DFT results

PBEsol run on PtRhCu2 (I-4m2), in the PtAgCu2 lattice finished: average nearest-neighbor distance = 2.657 angstrom, Rh-site bond length averaged over the 12 nearest neighbours = 2.685 angstrom
PBEsol run on PdSeS (Pca21), +3.38% [010]/[001] shear strain finished: average nearest-neighbor distance = 2.278 angstrom, d_min(Pd–first shell) = 2.327 angstrom, longest center-to-vertex distance in the Pd coordination polyhedron = 2.448 angstrom
PBEsol run on ZrVB2 (P4/mmm), on the lattice of ZrVC2 finished: average nearest-neighbor distance = 2.189 angstrom, B-site bond length averaged over the 6 nearest neighbours = 2.212 angstrom
PBEsol run on ScInAl2N4 (P4mm), in the ScGaAl2N4 lattice finished: average nearest-neighbor distance = 1.976 angstrom, In-site bond length averaged over the 6 nearest neighbours = 2.165 angstrom